First-principles data

BaSr3Ti4O12 (P4/mmm), point defect V_{Ti}, Wyck. 2h, x/a = 0.5, y/b = 0.5, z/c = 0.13, allowed chemical potentials that minimize the defect's E_f
functional: r2SCAN with HSE06 band edges
remark: By its imaginary polar vibration the perfect crystal would distort at 0 K, and these numbers are for the undistorted form
formation energy for E_F in the middle of the band gap: 2.95 eV

Mg2Pt3O8 (C2/m), point defect V_{Pt}, Wyckoff position 2a at (0, 0, 0), chemical potentials set by the host's decomposition phases
functional: r2SCAN with HSE06 band edges
remark: further charges may be stable
formation energy for E_F in the middle of the band gap: 1.92 eV

Hf3SnO8 (P2), point defect V_{Hf}, under growth conditions most conducive to the defect, on the 1a site at (0, 0, 0)
functional: r2SCAN with HSE06 band edges
formation energy for E_F in the middle of the band gap: 5.05 eV

CuGeAsS (R3m), point defect Sb_{Ge}, in the growth regime where the defect forms most readily
functional: r2SCAN with HSE06 band edges
remark: further charges may be stable
formation energy for E_F in the middle of the band gap: 0.96 eV

Zn2Si2AsP3 (C2), O on P's site, site 4c at 0.25 0.76 0.27, in the growth that favours it most
functional: r2SCAN with HSE06 band edges
formation energy for E_F in the middle of the band gap: 2.02 eV

beta-zinc diphosphide, point defect As_{P}, Wyck. 4e, frac. coords 0.38 0.57 0.72, defect's lowest-energy growth limit
functional: r2SCAN with HSE06 band edges
formation energy for E_F in the middle of the band gap: 0.07 eV

LiNbO3-type magnesium metastannate, point defect Nd_{Mg}, in the growth regime where the defect forms most readily
functional: r2SCAN with HSE06 band edges
formation energy for E_F in the middle of the band gap: 0.65 eV

ZnSe2O5 (Pbcn), Mg on Zn's site, in equilibrium with the phases into which the crystal would decompose
functional: r2SCAN with HSE06 band edges
formation energy for E_F in the middle of the band gap: -0.08 eV

CsYCdSe3 (Cmcm), point defect Mg_{Y}, in the growth regime where the defect forms most readily
functional: r2SCAN+rVV10 with HSE06 band edges
formation energy for E_F in the middle of the band gap: 0.05 eV

Ni2Sc2O7 (Fd-3m), O vacancy, site 48f at 0.34 0.12 0.12, in equilibrium with the phases into which the crystal would decompose
functional: r2SCAN with HSE06 band edges
formation energy for E_F in the middle of the band gap: 0.98 eV

Ag2HgGeS4 (I-42m), Ag vacancy, in the growth that favours it most
functional: r2SCAN with HSE06 band edges
remark: further charges may be stable
formation energy for E_F in the middle of the band gap: 0.38 eV

CuZn2AlS4 (I-42m), point defect V_{Zn}, in the growth regime where the defect forms most readily
functional: r2SCAN with HSE06 band edges
remark: further charges may be stable
formation energy for E_F in the middle of the band gap: 0.38 eV